Task: estimate the HSE06+SOC result for AgHg2InS4 (I-42m, tetragonal).
Answer: undoped conductivity σ along lattice vector a divided by scattering time τ at 600 K 0.00067 ×10¹⁸ per Ω m s, undoped conductivity σ along lattice vector a divided by scattering time τ at 900 K 0.024 ×10¹⁸ per Ω m s, intrinsic c-axis conductivity per unit relaxation time (σc/τ) at T = 600 K 0.00069 ×10¹⁸ per Ω m s and intrinsic c-axis conductivity per unit relaxation time (σc/τ) at T = 900 K 0.025 ×10¹⁸ per Ω m s

Q: What does DFT-HSE06 give for TbCuPb (P6_3mc, hexagonal)?
A: The undoped conductivity σ along lattice vector a divided by scattering time τ at room temperature is 120 ×10¹⁸ per Ω m s, the undoped conductivity σ along lattice vector a divided by scattering time τ at 600 K is 120 ×10¹⁸ per Ω m s, the undoped conductivity σ along lattice vector a divided by scattering time τ at 900 K is 120 ×10¹⁸ per Ω m s, the intrinsic c-axis conductivity per unit relaxation time (σc/τ) at room temperature is 45 ×10¹⁸ per Ω m s, the intrinsic c-axis conductivity per unit relaxation time (σc/τ) at T = 600 K is 46 ×10¹⁸ per Ω m s and the intrinsic c-axis conductivity per unit relaxation time (σc/τ) at T = 900 K is 47 ×10¹⁸ per Ω m s.

Q: What does r²SCAN+SOC give for CuGeON (Pmc2_1, orthorhombic) (remark: The undoped crystal's own electrons and holes change the coefficient by 10 μV/K or more up to 10¹⁸ per cm³ at 900 K, and the second set's often at heavier doping and lower temperature too. Those values hang on the gap, and on giving electrons and holes the same relaxation time. r2SCAN usually makes a gap too narrow. HSE06 gives these bands a gap of 2.30 eV)?
A: The undoped conductivity σ along lattice vector a divided by scattering time τ at 600 K is 7e-05 ×10¹⁸ per Ω m s, the undoped conductivity σ along lattice vector a divided by scattering time τ at 900 K is 0.0052 ×10¹⁸ per Ω m s, the σbb/τ at zero doping and T = 600 K is 4.1e-05 ×10¹⁸ per Ω m s, the σbb/τ at zero doping and T = 900 K is 0.0031 ×10¹⁸ per Ω m s, the intrinsic c-axis conductivity per unit relaxation time (σc/τ) at T = 600 K is 9.4e-05 ×10¹⁸ per Ω m s and the intrinsic c-axis conductivity per unit relaxation time (σc/τ) at T = 900 K is 0.0072 ×10¹⁸ per Ω m s.

Task: estimate the r²SCAN+SOC result for CdGa4Sb4S (R3m, rhombohedral) (remark: The undoped crystal's own electrons and holes change the coefficient by 10 μV/K or more up to 10¹⁸ per cm³ at 600 K and up to 10¹⁹ at 900 K, and the second set's often at heavier doping and lower temperature too. Those values, of which some even have their sign reversed, hang on the gap, and on giving electrons and holes the same relaxation time. r2SCAN usually makes a gap too narrow. HSE06 gives these bands a gap of 0.55 eV).
Answer: intrinsic electrical conductivity divided by the relaxation time at room temperature 0.0077 ×10¹⁸ per Ω m s, intrinsic electrical conductivity divided by the relaxation time at 600 K 0.16 ×10¹⁸ per Ω m s and intrinsic electrical conductivity divided by the relaxation time at 900 K 0.56 ×10¹⁸ per Ω m s

Task: estimate the r²SCAN+SOC result for ErAs (erbium monoarsenide) (Fm-3m, cubic) (remark: The undoped crystal's own electrons and holes change the coefficient by 10 μV/K or more up to 10²⁰ per cm³ at 300 K, up to 10²¹ at 600 K and up to 10²¹ at 900 K, and the second set's often at heavier doping and lower temperature too. Those values, of which some even have their sign reversed, hang on the overlap, and on giving electrons and holes the same relaxation time. r2SCAN can close a real gap. In the DFT code and without spin-orbit coupling, HSE06 gives these bands no gap).
Answer: intrinsic electrical conductivity divided by the relaxation time at room temperature 81 ×10¹⁸ per Ω m s, intrinsic electrical conductivity divided by the relaxation time at 600 K 83 ×10¹⁸ per Ω m s and intrinsic electrical conductivity divided by the relaxation time at 900 K 85 ×10¹⁸ per Ω m s

Task: estimate the HSE06+SOC result for Hf2Ni2GaSb (I-42d, tetragonal).
Answer: undoped conductivity σ along lattice vector a divided by scattering time τ at room temperature 0.00012 ×10¹⁸ per Ω m s, undoped conductivity σ along lattice vector a divided by scattering time τ at 600 K 0.061 ×10¹⁸ per Ω m s, undoped conductivity σ along lattice vector a divided by scattering time τ at 900 K 0.66 ×10¹⁸ per Ω m s, intrinsic c-axis conductivity per unit relaxation time (σc/τ) at room temperature 6.8e-05 ×10¹⁸ per Ω m s, intrinsic c-axis conductivity per unit relaxation time (σc/τ) at T = 600 K 0.047 ×10¹⁸ per Ω m s and intrinsic c-axis conductivity per unit relaxation time (σc/τ) at T = 900 K 0.54 ×10¹⁸ per Ω m s

Task: estimate the r²SCAN+SOC result for Ag4Bi3InS8 (R-3m, rhombohedral) (remark: The undoped crystal's own electrons and holes change the coefficient by 10 μV/K or more up to 10²⁰ per cm³ at 300 K, up to 10²¹ at 600 K and up to 10²¹ at 900 K, and the second set's often at heavier doping and lower temperature too. Those values hang on the overlap, and on giving electrons and holes the same relaxation time. r2SCAN can close a real gap. HSE06 gives these bands a gap of 0.06 eV).
Answer: undoped conductivity σ along lattice vector a divided by scattering time τ at room temperature 14 ×10¹⁸ per Ω m s, undoped conductivity σ along lattice vector a divided by scattering time τ at 600 K 16 ×10¹⁸ per Ω m s, undoped conductivity σ along lattice vector a divided by scattering time τ at 900 K 20 ×10¹⁸ per Ω m s, intrinsic c-axis conductivity per unit relaxation time (σc/τ) at room temperature 11 ×10¹⁸ per Ω m s, intrinsic c-axis conductivity per unit relaxation time (σc/τ) at T = 600 K 13 ×10¹⁸ per Ω m s and intrinsic c-axis conductivity per unit relaxation time (σc/τ) at T = 900 K 17 ×10¹⁸ per Ω m s

Q: What does r²SCAN+SOC give for In3AsTeSe2 (Cm) (remark: The undoped crystal's own electrons and holes change the coefficient by 10 μV/K or more up to 10¹⁹ per cm³ at 900 K, and the second set's often at heavier doping and lower temperature too. Those values hang on the gap, and on giving electrons and holes the same relaxation time. r2SCAN usually makes a gap too narrow. HSE06 gives these bands a gap of 1.10 eV)?
A: The intrinsic conductivity normalised by the scattering time τ along the axis of highest σ at 600 K is 0.0077 ×10¹⁸ per Ω m s, the intrinsic conductivity normalised by the scattering time τ along the axis of highest σ at 900 K is 0.13 ×10¹⁸ per Ω m s, the electrical conductivity divided by relaxation time (undoped, second-best conducting axis, 600 K) is 0.0050 ×10¹⁸ per Ω m s, the electrical conductivity divided by relaxation time (undoped, second-best conducting axis, 900 K) is 0.084 ×10¹⁸ per Ω m s, the intrinsic conductivity per relaxation time σ/τ at 600 K along the least conductive axis is 0.0038 ×10¹⁸ per Ω m s and the intrinsic conductivity per relaxation time σ/τ at 900 K along the least conductive axis is 0.063 ×10¹⁸ per Ω m s.

Task: estimate the HSE06+SOC result for InTe (indium(II) telluride) (R-3m, rhombohedral).
Answer: undoped conductivity σ along lattice vector a divided by scattering time τ at 600 K 0.0010 ×10¹⁸ per Ω m s, undoped conductivity σ along lattice vector a divided by scattering time τ at 900 K 0.028 ×10¹⁸ per Ω m s, intrinsic c-axis conductivity per unit relaxation time (σc/τ) at T = 600 K 0.0027 ×10¹⁸ per Ω m s and intrinsic c-axis conductivity per unit relaxation time (σc/τ) at T = 900 K 0.068 ×10¹⁸ per Ω m s

Task: estimate the HSE06+SOC result for Ge5SeS4 (C2/m).
Answer: intrinsic conductivity normalised by the scattering time τ along the axis of highest σ at room temperature 0.11 ×10¹⁸ per Ω m s, intrinsic conductivity normalised by the scattering time τ along the axis of highest σ at 600 K 1.2 ×10¹⁸ per Ω m s, intrinsic conductivity normalised by the scattering time τ along the axis of highest σ at 900 K 3.5 ×10¹⁸ per Ω m s, electrical conductivity divided by relaxation time (undoped, second-best conducting axis, 300 K) 0.10 ×10¹⁸ per Ω m s, electrical conductivity divided by relaxation time (undoped, second-best conducting axis, 600 K) 1.1 ×10¹⁸ per Ω m s and electrical conductivity divided by relaxation time (undoped, second-best conducting axis, 900 K) 3.4 ×10¹⁸ per Ω m s

Task: estimate the HSE06+SOC result for Bi3AsS6 (P2_1/m, monoclinic).
Answer: intrinsic conductivity normalised by the scattering time τ along the axis of highest σ at 600 K 0.0027 ×10¹⁸ per Ω m s, intrinsic conductivity normalised by the scattering time τ along the axis of highest σ at 900 K 0.088 ×10¹⁸ per Ω m s, electrical conductivity divided by relaxation time (undoped, second-best conducting axis, 600 K) 0.00048 ×10¹⁸ per Ω m s, electrical conductivity divided by relaxation time (undoped, second-best conducting axis, 900 K) 0.014 ×10¹⁸ per Ω m s, intrinsic conductivity per relaxation time σ/τ at 600 K along the least conductive axis 0.00030 ×10¹⁸ per Ω m s and intrinsic conductivity per relaxation time σ/τ at 900 K along the least conductive axis 0.0082 ×10¹⁸ per Ω m s

Q: What does HSE06+SOC give for Bi2Te3 (bismuth(III) telluride) (P-3m1, trigonal)?
A: The intrinsic electrical conductivity divided by the relaxation time at room temperature is 0.35 ×10¹⁸ per Ω m s, the intrinsic electrical conductivity divided by the relaxation time at 600 K is 2.3 ×10¹⁸ per Ω m s and the intrinsic electrical conductivity divided by the relaxation time at 900 K is 5.0 ×10¹⁸ per Ω m s.

Task: estimate the HSE06+SOC result for AsTeSe (C2/m).
Answer: intrinsic conductivity normalised by the scattering time τ along the axis of highest σ at room temperature 0.00027 ×10¹⁸ per Ω m s, intrinsic conductivity normalised by the scattering time τ along the axis of highest σ at 600 K 0.056 ×10¹⁸ per Ω m s, intrinsic conductivity normalised by the scattering time τ along the axis of highest σ at 900 K 0.58 ×10¹⁸ per Ω m s, electrical conductivity divided by relaxation time (undoped, second-best conducting axis, 300 K) 0.00015 ×10¹⁸ per Ω m s, electrical conductivity divided by relaxation time (undoped, second-best conducting axis, 600 K) 0.040 ×10¹⁸ per Ω m s and electrical conductivity divided by relaxation time (undoped, second-best conducting axis, 900 K) 0.43 ×10¹⁸ per Ω m s

Q: What does r²SCAN+SOC give for BaAg2SiTe3Se (P1, triclinic) (remark: The undoped crystal's own electrons and holes change the coefficient by 10 μV/K or more up to 10¹⁹ per cm³ at 600 K and up to 10¹⁹ at 900 K, and the second set's often at heavier doping and lower temperature too. Those values hang on the gap, and on giving electrons and holes the same relaxation time. r2SCAN usually makes a gap too narrow. HSE06 gives these bands a gap of 0.55 eV)?
A: The intrinsic conductivity per relaxation time σ/τ at room temperature along the least conductive axis is 0.011 ×10¹⁸ per Ω m s, the intrinsic conductivity per relaxation time σ/τ at 600 K along the least conductive axis is 0.24 ×10¹⁸ per Ω m s and the intrinsic conductivity per relaxation time σ/τ at 900 K along the least conductive axis is 0.83 ×10¹⁸ per Ω m s.

Q: What does DFT-HSE06 give for LiNdGe (P-62m)?
A: The undoped conductivity σ along lattice vector a divided by scattering time τ at room temperature is 1.8 ×10¹⁸ per Ω m s, the undoped conductivity σ along lattice vector a divided by scattering time τ at 600 K is 3.6 ×10¹⁸ per Ω m s, the undoped conductivity σ along lattice vector a divided by scattering time τ at 900 K is 5.5 ×10¹⁸ per Ω m s, the intrinsic c-axis conductivity per unit relaxation time (σc/τ) at room temperature is 11 ×10¹⁸ per Ω m s, the intrinsic c-axis conductivity per unit relaxation time (σc/τ) at T = 600 K is 23 ×10¹⁸ per Ω m s and the intrinsic c-axis conductivity per unit relaxation time (σc/τ) at T = 900 K is 35 ×10¹⁸ per Ω m s.

Q: What does HSE06+SOC give for beta-SnSe (Cmcm)?
A: The undoped conductivity σ along lattice vector a divided by scattering time τ at room temperature is 0.00019 ×10¹⁸ per Ω m s, the undoped conductivity σ along lattice vector a divided by scattering time τ at 600 K is 0.044 ×10¹⁸ per Ω m s, the undoped conductivity σ along lattice vector a divided by scattering time τ at 900 K is 0.37 ×10¹⁸ per Ω m s, the σbb/τ at zero doping and T = 300 K is 0.00035 ×10¹⁸ per Ω m s, the σbb/τ at zero doping and T = 600 K is 0.081 ×10¹⁸ per Ω m s and the σbb/τ at zero doping and T = 900 K is 0.71 ×10¹⁸ per Ω m s.